Cu$_{17}$Mg$_7$O$_{24}$ (Pmm2) was studied in r2SCAN+U, where its net magnetization equals 0.024 T. CsNa$_2$PuCl$_6$ (R3) was studied in r2SCAN+U, where its net magnetization equals 0.19 T. Y3Fe2CoNi6 (R-3m) was studied in r2SCAN, where its net magnetization equals 0.51 T. Y7Ag3 (P63mc) was studied in r2SCAN, where its net magnetization equals 0.090 T and its spin polarisation P(E$_F$) equals -19 %. Within r2SCAN, Cs$_3$Cu$_2$HgF$_9$ (P$\bar{3}$m1) is found to have a net magnetization of 0.097 T and a spin polarisation P(E$_F$) of -100 %. Ta$_2$Fe$_7$ (Fmmm) was studied in r2SCAN, where its net magnetization equals 1.52 T and its spin polarisation P(E$_F$) equals -11 %. Cr$_3$NbS$_8$ (R$\bar{3}$m) was studied in r2SCAN, where its net magnetization equals 0.36 T and its spin polarisation P(E$_F$) equals 84 %. Within r2SCAN+rVV10, Cs$_2$CuPuBr$_6$ (C2/m) is found to have a net magnetization of 0.17 T. Ca$_2$AgZnF$_8$ (P$\bar{1}$) was studied in r2SCAN, where its net magnetization equals 0.074 T. Sc$_2$Ru$_3$Cu (R$\bar{3}$m) was studied in r2SCAN, where its net magnetization equals 0.11 T and its spin polarisation P(E$_F$) equals 37 %. Na$_2$NpTi$_2$S$_6$ (C2/m) was studied in r2SCAN, where its net magnetization equals 0.24 T. Within r2SCAN, Li$_3$Mn$_2$ZrSe$_6$ (C2/m) is found to have a net magnetization of 0.44 T and a spin polarisation P(E$_F$) of 100 %. Cr$_2$ZrTaO$_8$ (Cmmm) was studied in r2SCAN+U, where its net magnetization equals 0.44 T and its spin polarisation P(E$_F$) equals 100 %. Within r2SCAN, AgPdCl$_2$F$_4$ (P$\bar{1}$) is found to have a net magnetization of 0.091 T and a spin polarisation P(E$_F$) of -84 %. Within r2SCAN, Nb$_3$V$_3$Pt$_2$ (Pmm2) is found to have a net magnetization of 0.055 T and a spin polarisation P(E$_F$) of 16 %. Rb$_3$EuV$_2$O$_8$ (P$\bar{3}$m1) was studied in r2SCAN, where its net magnetization equals 0.28 T. RbAgUSe3 (Cmcm) was studied in r2SCAN+rVV10, where its net magnetization equals 0.14 T. Ba$_2$Zn$_2$Ga$_2$Cr$_7$Sn$_2$O$_{22}$ (P$\bar{3}$m1) was studied in r2SCAN+U, where its net magnetization equals 0.38 T and its spin polarisation P(E$_F$) equals 100 %. Mg$_2$Fe$_7$O$_{12}$ (C2/c) was studied in r2SCAN+U, where its net magnetization equals 0.21 T. Within r2SCAN, Ba$_2$RhPd$_4$Sb$_3$ (P$\bar{4}$m2) is found to have a net magnetization of 0.055 T and a spin polarisation P(E$_F$) of -21 %. C$_{28}$H$_{34}$CoN$_4$O$_{12}$ (P$\bar{1}$) was studied in r2SCAN+rVV10, where its net magnetization equals 0.049 T. V$_{13}$Mo$_2$ (P$\bar{1}$) was studied in r2SCAN, where its net magnetization equals 0.072 T and its spin polarisation P(E$_F$) equals 1 %. MnFeB (Cmcm) was studied in r2SCAN, where its net magnetization equals 1.90 T and its spin polarisation P(E$_F$) equals -11 %. RhPt$_3$ (P4/mmm) was studied in r2SCAN, where its net magnetization equals 0.39 T and its spin polarisation P(E$_F$) equals 15 %. Sc$_6$InGa (P4/mmm) was studied in r2SCAN, where its net magnetization equals 0.25 T and its spin polarisation P(E$_F$) equals 72 %. Cs$_2$EuCl$_4$ (I4/mmm) was studied in r2SCAN+rVV10, where its net magnetization equals 0.31 T. Cs$_3$NaU$_3$S$_8$ (R$\bar{3}$m) was studied in r2SCAN+rVV10, where its net magnetization equals 0.15 T. Within r2SCAN, Ba8Zn2Ga (C2/m) is found to have a net magnetization of 0.006 T and a spin polarisation P(E$_F$) of -26 %. Sr3Pd16O32 (P-1) was studied in r2SCAN, where its net magnetization equals 0.11 T and its spin polarisation P(E$_F$) equals 83 %. Within r2SCAN, NiRh$_4$CuAl$_2$ (P4/mmm) is found to have a net magnetization of 0.27 T and a spin polarisation P(E$_F$) of -8 %. Within r2SCAN, NiCoAsO$_6$ (P$\bar{3}$1c) is found to have a net magnetization of 0.56 T and a spin polarisation P(E$_F$) of -100 %. Li$_4$CeSc$_3$Se$_8$ (R$\bar{3}$m) was studied in r2SCAN, where its net magnetization equals 0.033 T.